Within r2SCAN meta-GGA, SrPtZn2 in Pnma, #62 is found to have a reflectivity at 450 nm of 45 %, a reflectivity at 550 nm of 51 %, a reflectivity at 633 nm of 56 % and a reflectivity at 650 nm of 56 %.
Within r2SCAN meta-GGA, Ag3BO3 in R32, #155 is found to have a reflectivity at 450 nm of 17 %, a reflectivity at 550 nm of 18 %, a reflectivity at 633 nm of 21 % and a reflectivity at 650 nm of 21 %.
SrScIn in P63/mmc, #194 was studied in r2SCAN meta-GGA, where its reflectivity at 450 nm equals 44 %, its reflectivity at 550 nm equals 51 %, its reflectivity at 633 nm equals 57 % and its reflectivity at 650 nm equals 56 %.
Within r2SCAN meta-GGA, Cu4Au5Zn in P4/mmm is found to have a reflectivity at 450 nm of 51 %, a reflectivity at 550 nm of 69 %, a reflectivity at 633 nm of 82 % and a reflectivity at 650 nm of 84 %.
Within r2SCAN meta-GGA, Sc2ZrAl6 in P6/mmm, #191 is found to have a reflectivity at 450 nm of 49 %, a reflectivity at 550 nm of 47 %, a reflectivity at 633 nm of 48 % and a reflectivity at 650 nm of 49 %.
Mg2Zn2In in P4/mbm, #127 was studied in r2SCAN meta-GGA, where its reflectivity at 450 nm equals 75 %, its reflectivity at 550 nm equals 64 %, its reflectivity at 633 nm equals 87 % and its reflectivity at 650 nm equals 87 %.
Mg2Ti4CN in P-3m1, #164 was studied in r2SCAN meta-GGA, where its reflectivity at 450 nm equals 41 %, its reflectivity at 550 nm equals 43 %, its reflectivity at 633 nm equals 49 % and its reflectivity at 650 nm equals 49 %.
Within r2SCAN meta-GGA, Ba2Au7Al12 in P-6, #174 is found to have a reflectivity at 450 nm of 60 %, a reflectivity at 550 nm of 60 %, a reflectivity at 633 nm of 62 % and a reflectivity at 650 nm of 63 %.
Sc3Ag4Sn4 in Immm was studied in r2SCAN meta-GGA, where its reflectivity at 450 nm equals 53 %, its reflectivity at 550 nm equals 54 %, its reflectivity at 633 nm equals 53 % and its reflectivity at 650 nm equals 53 %.
TaSe3 in Pmmn, #59 was studied in r²SCAN+rVV10, where its reflectivity at 450 nm equals 35 %, its reflectivity at 550 nm equals 34 %, its reflectivity at 633 nm equals 35 % and its reflectivity at 650 nm equals 34 %.
Within r2SCAN meta-GGA, CaAlAs in Cmcm is found to have a reflectivity at 450 nm of 42 %, a reflectivity at 550 nm of 37 %, a reflectivity at 633 nm of 36 % and a reflectivity at 650 nm of 35 %.
Y2Cu2P3 in C2/m was studied in r2SCAN meta-GGA, where its reflectivity at 450 nm equals 42 %, its reflectivity at 550 nm equals 46 %, its reflectivity at 633 nm equals 45 % and its reflectivity at 650 nm equals 45 %.